Calculated properties

- discandium carbide (R-3m): DFT (r2SCAN) cell volume (hexagonal axes) 159.7 Å³, number of atoms in the cell 9, volume per atom 17.74 Å³